DFT results

Compound & Space group & Theory & Result \\
\hline
thorium diantimonide & P4/nmm & PET-OMat-S (machine-learned potential) & volume of the conventional unit cell 179.2 Å³; number of formula units Z 2 \\
monoclinic wolframite scandium niobate & - & WC & volume of the conventional unit cell 138.8 Å³; number of formula units Z 2 \\
C$_4$Cl$_3$CoO$_4$Si & R3 & PET-OMAD-S+D3(BJ) (machine-learned potential) & volume of the conventional unit cell (hexagonal axes, Z = 3) 722.2 Å³ \\
AuIn$_3$Ag$_{12}$ & Im$\bar{3}$m & DFT-PBEsol & volume of the conventional unit cell (Z = 2) 558.3 Å³; volume per atom 17.45 Å³ \\